Nb7Fe6 mu phase
functional: r2SCAN meta-GGA
remark: other calculations of this phase find no net moment
total magnetic moment: 12.53 μB per formula unit

NiIn2AlO6 (nickel indium aluminum oxide) in R3
functional: AM05
remark: another spin order may be lower
total magnetic moment: 1.00 μB per formula unit

intermetallic Hf2MnOs in Fm-3m
functional: r2SCAN meta-GGA
total magnetic moment: 1.7 μB per formula unit

Fr2RbMoF6 in Fm-3m
functional: r2SCAN+U
total magnetic moment: 3.0 μB per formula unit

Rb2MnS6 (rubidium manganese sulfide) in R-3
functional: r2SCAN meta-GGA
total magnetic moment: 0.00 μB per formula unit

CaCu5-type LaNi5 in P6/mmm
functional: DFT-LDA
total magnetic moment: 0.89 μB per formula unit

Ba3NiO4 (barium nickel oxide) in R-3c
functional: HSE06 hybrid DFT
remark: the magnetic order is undecided
total magnetic moment: 0.00 μB per formula unit

FeSi15(CN2)8N16 in P1
functional: r2SCAN meta-GGA
remark: the magnetic order is undecided
total magnetic moment: 4.00 μB per formula unit

CaLaAgSeS2 in R3m
functional: r2SCAN meta-GGA
total magnetic moment: 0.00 μB per formula unit

spinel CoNi2O4 in Fd-3m
functional: PBE+U
total magnetic moment: 1.00 μB per formula unit

Zr3Si2As4 in P4/nmm
functional: r2SCAN meta-GGA
total magnetic moment: 0.00 μB per formula unit

Ca3P3N7 in C2221
functional: r2SCAN meta-GGA
total magnetic moment: 0.00 μB per formula unit

Zr2CS MAX phase
functional: r2SCAN meta-GGA
total magnetic moment: 0.00 μB per formula unit

Zn2GeO3 in Pma2
functional: r2SCAN meta-GGA
total magnetic moment: 0.00 μB per formula unit

BaIrPtO6 in P312
functional: r2SCAN+rVV10
remark: other calculations of this phase find no net moment
total magnetic moment: 3.01 μB per formula unit

intermetallic CaNi4Sn2 in I4/mcm
functional: r2SCAN+rVV10
total magnetic moment: 0.00 μB per formula unit